Simulation summary

At the r²SCAN+SOC level, orthorhombic Ag2HgSiS4 (#31) (remark: The undoped crystal's own electrons and holes change the coefficient by 10 μV/K or more up to 10¹⁸ per cm³ at 900 K, and the second set's often at heavier doping and lower temperature too. Those values hang on the gap, and on giving electrons and holes the same relaxation time. r2SCAN usually makes a gap too narrow. HSE06 gives these bands a gap of 1.65 eV) shows a Seebeck coefficient S of the undoped material at 600 K of -534 μV K⁻¹ and a Seebeck coefficient S of the undoped material at 900 K of -380 μV K⁻¹.
At the r2SCAN level, orthorhombic HfTaMo14 (#65) shows a Ta NQCC (absolute value) of 181 MHz and a highest NQR transition frequency for Ta of 38.8 MHz.
According to r²SCAN shifted to the HSE06 gap, tetragonal Ti2OsPtSb2 (#122) has an ordinary refractive index at 589 nm of 5.32 and a refractive index for 589 nm light polarised parallel to the c-axis of 5.29.
At the a dielectric-dependent hybrid+SOC level, PbHfO3/BiInO3 on BaSnO3(001) (remark: this method failed a lab check: barrier for electrons) shows a CBM of the second layer relative to the first layer of -0.011 eV.
At the r²SCAN with HSE06 band edges level, Al on Zn's site in Zn3P2S8 (P-4n2) (site 4h at 0 0.5 0.02) shows a (-/+) charge transition level above the VBM of 2.36 eV, a (-/+) charge transition level below the CBM of 1.10 eV, a (2-/-) charge transition level above the VBM of 3.02 eV and a (2-/-) charge transition level below the CBM of 0.44 eV.
At the r2SCAN level, Gd(IO3)3 (P21/c) shows an average Bader charge of Gd of 2.32 e, an average Bader charge of I of 2.71 e and an average Bader charge of O of -1.16 e.
According to MPB, on r²SCAN with the gap of HSE06, monoclinic SrGa2Ge2O8 (#14) has a shortest wavelength with anomalous dispersion in a waveguide of 698 nm.
At the r²SCAN+SOC level, BiMgO3 (Pnma) (remark: The undoped crystal's own electrons and holes change the coefficient by 10 μV/K or more up to 10²¹ per cm³ at 300 K, up to 10²¹ at 600 K and up to 10²¹ at 900 K, and the second set's often at heavier doping and lower temperature too. Those values hang on the overlap, and on giving electrons and holes the same relaxation time. r2SCAN can close a real gap. HSE06 gives these bands no gap) shows an intrinsic Scc(300 K) of -92 μV K⁻¹, an intrinsic Scc(600 K) of -80 μV K⁻¹ and an intrinsic Scc(900 K) of -56 μV K⁻¹.
At the r²SCAN+rVV10 level, Eu3TaAs3O (Pnma) shows a Eu 5d projected DOS at the Fermi level (states/eV per Eu atom) of 0.028, a Eu 4f projected DOS at the Fermi level (states/eV per Eu atom) of 0.31, a Ta 5d projected DOS at the Fermi level (states/eV per Ta atom) of 0.035, an As 4s projected DOS at the Fermi level (states/eV per As atom) of 0.001, an As 4p projected DOS at the Fermi level (states/eV per As atom) of 0.021 and an O 2p projected DOS at the Fermi level (states/eV per O atom) of 0.009.
According to r2SCAN, Sr5Ag2Ga2 (Cmce) has an EFG tensor eigenvalue Vzz for Ag of 2.08 ×10²¹ V/m², an Ag-site field-gradient asymmetry parameter of 0.94, an EFG tensor eigenvalue Vzz for Ga of -5.89 ×10²¹ V/m², a Ga-site field-gradient asymmetry parameter of 0.53, a Ga NQCC (absolute value) of 24.4 MHz and a highest NQR transition frequency for Ga of 12.7 MHz.
At the r²SCAN+SOC level, orthorhombic barium bromate (Ba(BrO3)2) (#43) shows a valence-band spin splitting Δv of 3 meV and a spin-splitting energy ΔE (CB) of 31 meV.
At the r²SCAN+U level, rhombohedral YbU(BO3)2 (#148) shows an interband contribution to ε2 at 3 eV of 0.30 and an interband contribution to ε2 at 5 eV of 0.52.
At the HSE06 level, V2IrAl (F-43m) shows a calculated bandgap Eg for a single spin orientation of 1.15 eV.
At the r2SCAN level, rhombohedral Sr3MoO6 (#148) shows a Frohlich constant for electrons of 3.69, an Eb (electron polaron) of 271 meV and a mean polar LO phonon energy of 70 meV.
At the Eliashberg theory (on r²SCAN's linear response, with PBEsol's spin-orbit correction) level, HfTi4N4 (I4/m) shows a clean-limit coherence length (r2SCAN, with any SOC correction) of 43 nm, a λ × mean-squared phonon energy from r2SCAN (SOC correction included, if any) of 1215 meV² and an ωln of 32.7 meV.
At the r²SCAN+DMFT at 600 K with a fixed double counting level, Cu13CrGe3S16 colusite shows a relative DMFT spectral weight of the magnetic ions at the poorer gap edge (taken as 0 for no gap or a gap set by a wide band) of 0.00 %.
According to r2SCAN, cubic NiIrZnGa (#216) has a real relative permittivity (n² − k²) at 633 nm of -2.2 and an optical dielectric constant (imaginary part, 633 nm) of 17.
At the r2SCAN level, orthorhombic Sr2Cu5Zn4 (#69) shows an ωp of 4.55 eV, a Fermi velocity vF (rms) of 6.15 ×10⁵ m/s, a product of electrical resistivity ρ and carrier mean free path λ of 16.5 ×10⁻¹⁶ Ω m², a plasma frequency along the direction where it is lowest of 4.13 eV, a max. plasma freq. of 5.20 eV and a product of bulk resistivity and mean free path (ρ0λ) along the optimal axis of 13.0 ×10⁻¹⁶ Ω m².
At the r²SCAN+rVV10 level, monoclinic Mg2CoSe3 (#10) shows a magnetization M of 0.00 μ_B/atom.
At the MACE-MPA-0 (machine-learned potential) level, rhombohedral Ca2Pd3Zn (#166) shows a bulk modulus B0 of 74 GPa.
At the r2SCAN level, delta-erbium sesquisulfide (remark: 4f levels left out) shows a calculated smallest valence-to-conduction band separation at the same k-point of 1.81 eV. In experiments on Er2S3 (P21/m), the band gap is 2.58 eV (monoclinic, single crystal).
According to r2SCAN, tetragonal Zr2RuPt3Si4 (#115) has a bulk modulus B0 of 197 GPa.
According to r2SCAN, monoclinic Li2CuF5 (#15) has a hole effective mass along [010] of 13 mₑ and a hole eff. mass (19° from bc-plane normal) of 22 mₑ.
At the r²SCAN+D3(BJ) level, triclinic C6H18N8O6Se2 (#2) shows a GH of 10.44 GPa, a Young's modulus (Voigt–Reuss–Hill average) of 27.05 GPa and a Poisson's ratio (Hill) of 0.295.
According to r2SCAN, orthorhombic Ca3MoN4 (#62) has a shortest Mo–N bond length of 1.85 Å and a shortest Ca–N bond length of 2.41 Å.
At the r²SCAN+rVV10 with HSE06 band edges level, F-43m GaN(100) on P63mc CdSe(10-10) shows a VBM of the film relative to the substrate of -1.08 eV and a CBM of the film relative to the substrate of 0.47 eV.
According to DD-RSH-CAM, Cl on O's site in rhombohedral BaBiO3 (R-3) has a (-/+) charge transition level above the VBM of 0.72 eV and a (-/+) charge transition level below the CBM of 0.22 eV.
According to r2SCAN, orthorhombic Sc3RhAg2 (#65) has a density of states at the Fermi level of 0.66 per eV per atom.
According to r²SCAN+rVV10, monoclinic Rb3LiTl4Cl8 (#12) has an EFG tensor eigenvalue Vzz for Li of 0.099 ×10²¹ V/m², a Li-site field-gradient asymmetry parameter of 0.12, a Li NQCC (absolute value) of 0.096 MHz and a highest NQR transition frequency for Li of 0.048 MHz.
At the r2SCAN level, trigonal La2Pd6Zn (#164) shows a transition temperature Tc calculated with μ* set to 0.10 of 0.00 K and a transition temperature Tc calculated with μ* set to 0.16 of 0.00 K.
At the r2SCAN level, rhombohedral Ca2LaZn2In2 (#166) shows an interband contribution to ε2 at 0.5 eV of 29, an interband contribution to ε2 at 0.75 eV of 31, an interband contribution to ε2 at 1 eV of 27, an interband contribution to ε2 at 1.25 eV of 29, an interband contribution to ε2 at 1.5 eV of 27 and an interband contribution to ε2 at 2 eV of 16.
At the mTASK level, monoclinic ZrSn2S2Se4 (#12) shows an electron effective mass m* of 0.84 mₑ.